Task: estimate the r2SCAN result for Ti4CoZn3 (space group P4/mmm, #123).
Answer: NN Ti–Co separation 2.58 Å and NN Ti–Zn separation 2.71 Å

Task: estimate the r²SCAN+rVV10 result for the 119Sn Mössbauer effect in SnSeS (space group C2/m, #12).
Answer: Sn Mössbauer isomer shift with respect to CaSnO3 or SnO2 1.21 mm/s, quadrupole splitting (QS) at the Sn site -0.06 mm/s, EFG tensor eigenvalue V_zz for Sn 0.70 ×10²¹ V/m² and EFG asymmetry (Sn) 0.75

Q: What does PET-OMat-S (machine-learned potential) give for SrMoF6 (space group P312, #149) (remark: without LO-TO splitting)?
A: The highest Γ-point phonon frequency is 585 cm-1.

Q: What does r2SCAN give for VPt4Zn3 (space group P4/mmm, #123)?
A: The mean Bader atomic volume of vanadium is 9.7 Å³, the mean Bader atomic volume of platinum is 18.4 Å³ and the mean Bader atomic volume of zinc is 10.2 Å³.

Task: estimate the r2SCAN result for LaAcNb2O8 (space group I-4).
Answer: energy above the hull (EAH) 5 meV atom⁻¹, atomization energy per atom 7.01 eV per atom, mass per unit volume 6.39 g cm⁻³ and ΔH_f (incl. SOC) -3.419 eV per atom

Task: estimate the r²SCAN + spin-orbit coupling result for CsNa2I3 (space group Immm, #71).
Answer: spin-orbit-induced spin splitting in the valence band 0.00 meV, coefficient α of the SOC-induced valence-band spin splitting 0.00 eV Å, spin-splitting energy ΔE (CB) 0.00 meV and linear spin-splitting coefficient of the conduction band 0.00 eV Å

Task: estimate the PBEsol result for V3GeN (space group Cmcm, #63).
Answer: magnetization M 0.00 μB per atom

Q: What does r²SCAN+rVV10 give for a-(Ga2O3)0.299(SnO2)0.506(MgO)0.195 (remark: a learned potential made the glass)?
A: The mass density ρ_m is 5.609 g cm⁻³, the elastic modulus (E) is 122.952 GPa, the mean cation coordination number is 5.165, the avg. bond length is 1.989 Å and the formation energy is -2.000 eV per atom.

Task: estimate the r2SCAN result for AlGaN2(10-10) covered by ScB2.
Answer: specific interface energy γ_i 1.35 J m-2

Task: estimate the r²SCAN with HSE06 band edges result for a Si-site vacancy in Na2MgSi5O12 (space group P2/c, #13) (2f (0.5, 0.85, 0.25), growth limit minimizing the defect's ΔH_f).
Answer: formation energy (E_F = E_g/2) 4.07 eV

Task: estimate the r²SCAN+U result for CrVO4 (space group Imma, #74).
Answer: formation energy from the elements -2.33 eV per atom

Task: estimate the r2SCAN result for Fr2SrP2O7 (space group C2/c, #15).
Answer: average net Bader charge per Fr atom 0.89 e, average net Bader charge per Sr atom 1.71 e, average net Bader charge per P atom 3.85 e and average net Bader charge per O atom -1.60 e

Task: estimate the r2SCAN result for La2Ga5Al3 (space group Ibam).
Answer: atomic volume 20.6 Å³ per atom

Task: estimate the vdW-DF-cx result for LiNbO2 (space group R3m, #160).
Answer: calculated E_g^dir 1.705 eV

Q: What does r2SCAN give for KBrCl2 (space group R-3m) (+3% shear strain between [1-100] and [0001]) (remark: without LO-TO splitting)?
A: The highest Γ-point phonon frequency is 272 cm-1.

Q: What does r²SCAN + spin-orbit coupling give for Ba3Bi2Te2S4 (space group R-3m, #166) (remark: The undoped crystal's own electrons and holes change the coefficient by 10 μV/K or more up to 10¹⁸ per cm³ at 300 K, up to 10¹⁹ at 600 K and up to 10²⁰ at 900 K, and the second set's often at heavier doping and lower temperature too. Those values, of which some even have their sign reversed, hang on the gap, and on giving electrons and holes the same relaxation time. r2SCAN usually makes a gap too narrow. HSE06 gives these bands a gap of 0.33 eV)?
A: The intrinsic Seebeck coefficient at 300 K is -194 uV/K, the intrinsic Seebeck coefficient at 600 K is -145 uV/K and the intrinsic Seebeck coefficient at 900 K is -126 uV/K.

Task: estimate the r2SCAN result for La2YMg3 (space group P4/mmm).
Answer: EFG tensor eigenvalue V_zz for La -3.05 ×10²¹ V/m², EFG asymmetry (La) 0.00, magnitude of C_Q(La) 15.2 MHz, highest La NQR frequency 3.26 MHz, EFG tensor eigenvalue V_zz for Y 1.34 ×10²¹ V/m² and EFG asymmetry (Y) 0.00

Task: estimate the r²SCAN+rVV10 result for PbUF7 (space group P-1, #2).
Answer: size of the spin moment per uranium atom with spin-orbit interaction included 0.81 μB and spin contribution to the total magnetic moment with SOC 0.94 μB per formula unit

Task: estimate the r2SCAN result for CaSnO3 (space group R-3c, #167).
Answer: m_e* in the ab plane 0.44 m_0 and electron effective mass along c 0.35 m_0

Task: estimate the HSE06 result for Nb4ZnSnC2 (space group P-6m2, #187).
Answer: atomic volume 15.1 Å³ per atom

Q: What does r2SCAN give for ThSn2O6 (space group C2/m)?
A: The energy above the hull (EAH) is 80 meV atom⁻¹, the atomization energy per atom is 5.84 eV per atom, the mass per unit volume is 7.21 g cm⁻³ and the ΔH_f (incl. SOC) is -2.559 eV per atom.

Q: What does PBEsol give for substitutional Cu on the Co site (site 2 of 3) in NbCo5Al4 (space group P4/mmm, #123) (1 of 20 replaced)?
A: The density of states within about 0.4 eV of the Fermi energy is 0.500 states/eV per atom.

Task: estimate the SevenNet-0 (machine-learned potential) result for NaKSeO4 (space group I-4, #82).
Answer: lowest zone-centre optic mode frequency (negative when imaginary) 60.40 cm-1

Q: What does r2SCAN give for Ba4RhSbO8 (space group Cmmm)?
A: The Ba 5p orbital occupancy per atom is 5.9, the centroid of the occupied Ba 5p PDOS (E_VBM = 0) is -11.90 eV, the Rh 4d orbital occupancy per atom is 7.3, the centroid of the occupied Rh 4d PDOS (E_VBM = 0) is -2.25 eV, the Sb 5s orbital occupancy per atom is 0.7 and the centroid of the occupied Sb 5s PDOS (E_VBM = 0) is -9.39 eV.

Q: What does r2SCAN give for Sr3Cu2In4 (space group C2/m, #12)?
A: The real part ε_1 of the complex permittivity for 633 nm light is -10 and the imaginary part of the dielectric function at 633 nm is 16.

Task: estimate the r2SCAN result for CuAu4 (space group I4/mmm, #139) (remark: metallic, and in good metals electrons carry most of the heat).
Answer: electronic thermal conductivity from the Wiedemann–Franz law at 300 K 220 W/(m K), Pugh's ratio B/G 7.64, longitudinal sound velocity v_L 3.24 km/s, S-wave velocity V_S 1.08 km/s, v_m 1.23 km/s, Debye temperature 145 K and κ_min 0.47 W/(m K)

Task: estimate the r²SCAN+rVV10 shifted to the HSE06 gap result for CsCdAs (space group P4/nmm, #129).
Answer: zero-frequency electronic refractive index 2.94, ion-clamped dielectric constant 8.65, real part of the complex refractive index at 589 nm 3.39, double refraction at long wavelengths 0.262, double refraction for 589 nm light 0.150 and E_onset (direct absorption, α = 1/μm) 1.36 eV

Task: estimate the DD-RSH-CAM result for a Te-site vacancy in In2Te3 (space group I41md, #109) (remark: further charges may be stable).
Answer: (0/2+) transition level above the valence band 0.57 eV, (0/2+) transition level below the conduction band 1.73 eV, (2-/0) transition level above the valence band 1.64 eV and (2-/0) transition level below the conduction band 0.67 eV

Task: estimate the r²SCAN + spin-orbit coupling result for conduction electrons in Ba2ZrGeO6 (space group Fm-3m, #225).
Answer: maximum power factor divided by relaxation time at 300 K with a Seebeck coefficient magnitude of at least 100 μV/K 16 ×10¹⁰ W/(m K² s)

Task: estimate the r2SCAN result for TiRh3Al2 (space group P4/mmm, #123).
Answer: abs. cross section per particle volume (small sphere in water, 400–700 nm) 11 μm²/μm³ and abs. cross section per particle volume (small sphere in water, 700–1350 nm) 6.2 μm²/μm³

Task: estimate the vdW-DF2 result for substitutional Au on the Ni site (site 1 of 5) in CrFeNi14 (space group P4/mmm, #123) (1 of 28 replaced) (remark: doubtful: it includes the strain energy of another functional's geometry).
Answer: ΔE_sub 0.60 eV

Task: estimate the LDA result for Pt5Se6Te4 (space group P3m1, #156) (uniaxially strained by +0.75% along [11-20]).
Answer: density of states within about 0.4 eV of the Fermi energy 0.347 states/eV per atom